compound & symmetry & lab value & method & result \\
\hline
BeInAlS$_{4}$ & I$\bar{4}$, No. 82 & - & r2SCAN shifted to the HSE06 gap & static index of refraction (electronic only) 2.25; clamped-ion dielectric permittivity ε(∞) 5.05; RI at 589 nm 2.34; long-wavelength refractive-index anisotropy 0.000; birefringence (λ = 589 nm) 0.000; ν$_{d}$ 19 \\
BaMnSnS$_{4}$ & Fdd2, No. 43 & - & r2SCAN+rVV10 shifted to the HSE06 gap & static index of refraction (electronic only) 2.22; clamped-ion dielectric permittivity ε(∞) 4.93; RI at 589 nm 2.33; long-wavelength refractive-index anisotropy 0.149; birefringence (λ = 589 nm) 0.188; ν$_{d}$ 14 \\
PbAuF$_{4}$ & P$\bar{1}$, No. 2 & - & r2SCAN+rVV10 shifted to the HSE06 gap & static index of refraction (electronic only) 2.05; clamped-ion dielectric permittivity ε(∞) 4.22; RI at 589 nm 2.24; long-wavelength refractive-index anisotropy 0.578; birefringence (λ = 589 nm) 0.913; direct absorption onset at α = 1 μm⁻¹ 2.51 eV \\
RbTlAl2Cl8 & R-3 & - & r2SCAN+rVV10 shifted to the HSE06 gap & static index of refraction (electronic only) 1.69; clamped-ion dielectric permittivity ε(∞) 2.86; RI at 589 nm 1.71; long-wavelength refractive-index anisotropy 0.006; birefringence (λ = 589 nm) 0.007; ν$_{d}$ 41 \\
CsIn(HPO4)2 & P-1 & - & r2SCAN shifted to the HSE06 gap & static index of refraction (electronic only) 1.61; clamped-ion dielectric permittivity ε(∞) 2.59; RI at 589 nm 1.62; long-wavelength refractive-index anisotropy 0.020; birefringence (λ = 589 nm) 0.020; ν$_{d}$ 74 \\
NaTl(SeO$_{4}$)$_{2}$ & C2/m, No. 12 & - & r2SCAN shifted to the HSE06 gap & static index of refraction (electronic only) 1.80; clamped-ion dielectric permittivity ε(∞) 3.23; RI at 589 nm 1.84; long-wavelength refractive-index anisotropy 0.043; birefringence (λ = 589 nm) 0.047; ν$_{d}$ 26 \\
Rb$_{2}$OSeCl$_{4}$ & Cmcm, No. 63 & - & r2SCAN+rVV10 shifted to the HSE06 gap & static index of refraction (electronic only) 1.87; clamped-ion dielectric permittivity ε(∞) 3.51; RI at 589 nm 1.95; long-wavelength refractive-index anisotropy 0.288; birefringence (λ = 589 nm) 0.358; ν$_{d}$ 15 \\
K$_{3}$Tm$_{2}$BiTe$_{6}$ & C2/m, No. 12 & - & r2SCAN+rVV10 shifted to the HSE06 gap & static index of refraction (electronic only) 2.70; clamped-ion dielectric permittivity ε(∞) 7.27; RI at 589 nm 3.05; long-wavelength refractive-index anisotropy 0.225; birefringence (λ = 589 nm) 0.376; ν$_{d}$ 5.3 \\
BiFeO4 & Cmmm & - & r2SCAN+U shifted to the HSE06 gap & static index of refraction (electronic only) 2.53; clamped-ion dielectric permittivity ε(∞) 6.39; RI at 589 nm 2.95; long-wavelength refractive-index anisotropy 0.166; birefringence (λ = 589 nm) 0.486; direct absorption onset at α = 1 μm⁻¹ 1.74 eV \\
Tb(SO$_{4}$)(OH) & P2$_{1}$/c, No. 14 & - & r2SCAN shifted to the HSE06 gap & static index of refraction (electronic only) 1.70; clamped-ion dielectric permittivity ε(∞) 2.89; RI at 589 nm 1.72; long-wavelength refractive-index anisotropy 0.015; birefringence (λ = 589 nm) 0.015; ν$_{d}$ 73 \\
C$_{16}$H$_{24}$N$_{2}$NiO$_{14}$S$_{2}$ & P$\bar{1}$, No. 2 & - & r2SCAN+rVV10 shifted to the HSE06 gap & static index of refraction (electronic only) 1.89; clamped-ion dielectric permittivity ε(∞) 3.56; RI at 589 nm 2.15; long-wavelength refractive-index anisotropy 0.703; birefringence (λ = 589 nm) 1.250; direct absorption onset at α = 1 μm⁻¹ 2.43 eV \\
KAgCl4 & C2/c & - & r2SCAN+rVV10 shifted to the HSE06 gap & static index of refraction (electronic only) 2.24; clamped-ion dielectric permittivity ε(∞) 5.02; RI at 589 nm 3.19; long-wavelength refractive-index anisotropy 0.192; birefringence (λ = 589 nm) 0.769; direct absorption onset at α = 1 μm⁻¹ 2.16 eV \\
orthoferrite SmFeO$_{3}$ & - & - & r2SCAN+U shifted to the HSE06 gap & static index of refraction (electronic only) 2.20; clamped-ion dielectric permittivity ε(∞) 4.84; RI at 589 nm 2.28; long-wavelength refractive-index anisotropy 0.035; birefringence (λ = 589 nm) 0.041; ν$_{d}$ 19 \\
K$_{2}$MnI$_{2}$Cl$_{2}$ & C2/m, No. 12 & - & r2SCAN+U+rVV10 shifted to the HSE06 gap & static index of refraction (electronic only) 1.81; clamped-ion dielectric permittivity ε(∞) 3.28; RI at 589 nm 1.85; long-wavelength refractive-index anisotropy 0.060; birefringence (λ = 589 nm) 0.072; ν$_{d}$ 27 \\
Ba$_{4}$PaIr$_{3}$O$_{12}$ & R$\bar{3}$m, No. 166 & - & r2SCAN shifted to the HSE06 gap & static index of refraction (electronic only) 2.51; clamped-ion dielectric permittivity ε(∞) 6.28; RI at 589 nm 3.28; long-wavelength refractive-index anisotropy 0.711; birefringence (λ = 589 nm) 2.291; direct absorption onset at α = 1 μm⁻¹ 1.91 eV \\
GeTe & Cmcm, No. 63 & GeTe (R3m): refractive index 6 (polycrystal, 298 K, zero-frequency limit, electronic part only), electronic permittivity 36 (295 K) & r2SCAN+rVV10 shifted to the HSE06 gap & static index of refraction (electronic only) 6.63; clamped-ion dielectric permittivity ε(∞) 43.9; long-wavelength refractive-index anisotropy 3.929; birefringence (λ = 589 nm) 2.151; direct absorption onset at α = 1 μm⁻¹ 0.82 eV; theoretical optical absorption onset relative to E$_{g}$ 0.32 eV \\
GaVO$_{3}$ & Pnma, No. 62 & - & r2SCAN+U shifted to the HSE06 gap & static index of refraction (electronic only) 2.19; clamped-ion dielectric permittivity ε(∞) 4.78; RI at 589 nm 2.30; long-wavelength refractive-index anisotropy 0.274; birefringence (λ = 589 nm) 0.371; ν$_{d}$ 8.9 \\
TlPTeO$_{5}$ & P$\bar{1}$, No. 2 & - & r2SCAN shifted to the HSE06 gap & static index of refraction (electronic only) 1.89; clamped-ion dielectric permittivity ε(∞) 3.59; RI at 589 nm 1.94; long-wavelength refractive-index anisotropy 0.125; birefringence (λ = 589 nm) 0.143; ν$_{d}$ 29 \\
C14H18ClNO2 & P-1 & - & r2SCAN+rVV10 shifted to the HSE06 gap & static index of refraction (electronic only) 1.67; clamped-ion dielectric permittivity ε(∞) 2.79; RI at 589 nm 1.70; long-wavelength refractive-index anisotropy 0.191; birefringence (λ = 589 nm) 0.211; ν$_{d}$ 36 \\
C9H10AgNO3 & P21 & - & r2SCAN+rVV10 shifted to the HSE06 gap & static index of refraction (electronic only) 1.76; clamped-ion dielectric permittivity ε(∞) 3.11; RI at 589 nm 1.80; long-wavelength refractive-index anisotropy 0.193; birefringence (λ = 589 nm) 0.216; ν$_{d}$ 26 \\
BaCo(PO$_{4}$)$_{2}$ & R$\bar{3}$, No. 148 & - & r2SCAN+U shifted to the HSE06 gap & static index of refraction (electronic only) 2.13; clamped-ion dielectric permittivity ε(∞) 4.52; RI at 589 nm 2.38; long-wavelength refractive-index anisotropy 0.020; birefringence (λ = 589 nm) 0.047; direct absorption onset at α = 1 μm⁻¹ 2.59 eV \\
C$_{18}$H$_{15}$CrNO$_{3}$ & P$\bar{1}$, No. 2 & - & r2SCAN+rVV10 shifted to the HSE06 gap & static index of refraction (electronic only) 1.84; clamped-ion dielectric permittivity ε(∞) 3.39; RI at 589 nm 1.90; long-wavelength refractive-index anisotropy 0.155; birefringence (λ = 589 nm) 0.193; ν$_{d}$ 19 \\
SrSiS$_{3}$ & P2$_{1}$/c, No. 14 & - & r2SCAN+rVV10 shifted to the HSE06 gap & static index of refraction (electronic only) 2.04; clamped-ion dielectric permittivity ε(∞) 4.18; RI at 589 nm 2.11; long-wavelength refractive-index anisotropy 0.089; birefringence (λ = 589 nm) 0.102; ν$_{d}$ 23 \\
RbBi$_{2}$(SeO$_{3}$)F$_{5}$ & P2$_{1}$/c, No. 14 & - & r2SCAN shifted to the HSE06 gap & static index of refraction (electronic only) 1.86; clamped-ion dielectric permittivity ε(∞) 3.45; RI at 589 nm 1.90; long-wavelength refractive-index anisotropy 0.071; birefringence (λ = 589 nm) 0.075; ν$_{d}$ 31 \\